Calculated properties

formula; space group; system; theory; cell volume per atom [Å^3/atom]
monoclinic ZnTeO4; P2/c; +1.2% biaxial strain parallel to (010); PBEsol; 11.3
orthorhombic ordered Sn0.5Ge0.5; Amm2; -; r2SCAN; 23.2